In4As3P in P-43m, Mg on In's site; r²SCAN+rVV10 with HSE06 band edges; transition level above valence band (0/-1): 0.03 eV; transition level below conduction band (0/-1): 0.62 eV
Y2AlVO6 in P21/c; r²SCAN+U; Curie Weiss temperature: 0.29 K
PdVTe2 in Pmna; r²SCAN+rVV10; mean Bader charge (Pd): -0.52 e; mean Bader charge (V): 1.13 e; mean Bader charge (Te): -0.31 e
Li2TaNb5O16 in P1; r²SCANh; theoretical smallest direct gap: 4.315 eV
C8H4Cu3IN8 in C2/m; r²SCAN+rVV10; theoretical band gap: 1.95 eV
hexagonal tantalum diboride; DFT-PBEsol; elastic constant C13: 209.1 GPa; elastic constant C33: 487.0 GPa; elastic constant C44: 232.2 GPa; Poisson's ratio (Hill average): 0.224; longitudinal speed of sound in a polycrystal: 6.998 km/s; transverse speed of sound in a polycrystal: 4.173 km/s
Ge2SSeTe2 in Imm2; N12; density of states within about 0.2 eV of the Fermi level: 0.583 states/eV per atom
Pt2CuSn4 in R-3m; DFT-r2SCAN; volume: 20.9 Å³ per atom
ScNbZn6 in P4/mmm; DFT-r2SCAN; absorption of a small sphere in water (400 to 700 nm): 19 μm²/μm³; absorption of a small sphere in water (700 to 1350 nm): 5.5 μm²/μm³
Bi6SeO12 in R-3, substitutional Mg on the Bi site (MgBi); r²SCAN with HSE06 band edges (remark: further charges may be stable); transition level above valence band (+1/-1): 0.90 eV; transition level below conduction band (+1/-1): 2.13 eV
ZnAl4 in I4/m; DFT-r2SCAN; width of hyperbolic range: 0.00 eV; mean interband ε2 from 800 to 2500 nm: 39
C2H8NNaO6P2 in P-1, Na vacancy (VNa); DFT-HSE06 (remark: further charges may be stable); transition level above valence band (0/-1): 0.85 eV; transition level below conduction band (0/-1): 6.38 eV
LaAg3Al2 in P6/mmm, (10-10) surface, terminated by LaAg over Al; DFT-r2SCAN; work function: 2.95 eV
CaLa2Au3 in P4/mmm; DFT-r2SCAN; plasma frequency: 4.76 eV; rms Fermi velocity: 5.78 ×10⁵ m/s; resistivity times mean free path: 13.2 ×10⁻¹⁶ Ω m²; lowest plasma frequency: 4.02 eV; highest plasma frequency: 5.09 eV; resistivity times mean free path along best axis: 11.5 ×10⁻¹⁶ Ω m²
NaInSn2 in P212121; DFT-r2SCAN; bulk modulus: 35 GPa
Rh2NiAgAl4 in Amm2, at a pressure of 10 GPa; DFT-HSE06; density of states within about 0.2 eV of the Fermi level: 0.269 states/eV per atom
Cs2AuMnBr6 in I4/mmm, neutral Au antisite on the Cs site (AuCs), periodic cell with 30 atoms; DFT-r2SCAN; mean outward shift of the defect site's first shell of neighbours: -0.109 Å; largest shift of a host atom: 0.260 Å
La3Ag2Zn in P4/mmm; DFT-r2SCAN; states at the Fermi level: 0.78 per eV per atom
Be2Sn2P3As in C2; SevenNet-0+D3(BJ) (machine-learned potential); lowest optical phonon at the zone centre (negative if imaginary): 85.80 cm⁻¹
Fe2Co5Ir in I4/mmm; DFT-r2SCAN; wavelength (dip in reflectance): 470 nm; reflectance (dip in reflectance): 54 %
BeCdSi2P4 in I-4, Cr on Cd's site, in the growth that favours it most; r²SCAN with HSE06 band edges; formation energy with Fermi level at valence band top (charge +2): 0.07 eV; formation energy with Fermi level at valence band top (charge +1): 0.17 eV; formation energy with Fermi level at valence band top (charge 0): 0.89 eV; formation energy with Fermi level at valence band top (charge -1): 2.28 eV
amorphous InGaZnO4, Re on In's site; DFT-HSE06 (remark: this method missed its lab check; a learned potential made the glass; often inside a band); standard deviation over sites of the vertical level above valence band (charge +3 to +2): 0.17 eV
cubic gallium arsenide, substitutional Cu on the Ga site neighboring substitutional C on the As site (CuGa–CAs); DFT-HSE06 (remark: C_As–Cu_Ga(0) may not be converged; shallow levels aren't counted); highest stable charge: 0 e
lithium metaarsenate in C2/c; r²SCAN shifted to the HSE06 gap; refractive index at long wavelengths: 1.72; electronic permittivity: 2.95; refractive index at 589 nm: 1.74; birefringence at long wavelengths: 0.055; birefringence at 589 nm: 0.055; Abbe number: 48
Hg2SnSiP4 in I-4; DFT-r2SCAN; density: 6.00 g/cm³; energy above competing phases: 16 meV/atom; cohesive energy: 2.86 eV/atom
Ba2Ni4Ga3Si in P-4m2; DFT-r2SCAN; states at the Fermi level per eV per atom of its element (Ba 5d): 0.41; states at the Fermi level per eV per atom of its element (Ni 3d): 0.69; states at the Fermi level per eV per atom of its element (Ga 4s): 0.060; states at the Fermi level per eV per atom of its element (Ga 4p): 0.47; states at the Fermi level per eV per atom of its element (Si 3p): 0.50
Cu2GaAlO4 in P-3m1; an optimally tuned hybrid (PBE-based, with a spin-orbit correction); theoretical excess of the least direct gap over the band gap, by the optimally tuned hybrid: 1.01 eV
Li2Mg2RhPdZn2 in P-4m2; DFT-r2SCAN; interband ε2 (0.5 eV): 68; interband ε2 (0.75 eV): 31; interband ε2 (1 eV): 27; interband ε2 (1.25 eV): 21; interband ε2 (1.5 eV): 13; interband ε2 (2 eV): 8.4
LaAsO3 in P21/c; DFT-r2SCAN; field gradient Vzz (La): -14.1 ×10²¹ V/m²; field gradient's asymmetry (La): 0.20; quadrupole coupling size (La): 70.2 MHz; highest NQR line (La): 15.0 MHz; field gradient Vzz (As): -26.5 ×10²¹ V/m²; field gradient's asymmetry (As): 0.20
AuAl in P21/m, (10-1) surface; DFT (LDA); work function: 4.52 eV
BaSrMgTeO6 in F-43m, electron carriers; r²SCAN + SOC; Seebeck coefficient at 300 K (doping 1e+18 per cm³): -371 μV/K; Seebeck coefficient at 300 K (doping 1e+19 per cm³): -184 μV/K; Seebeck coefficient at 300 K (doping 1e+20 per cm³): -55 μV/K
AgBGeO4 in I-4, (100) surface, 4.9 Å film; DFT-r2SCAN; surface energy: 0.55 J/m²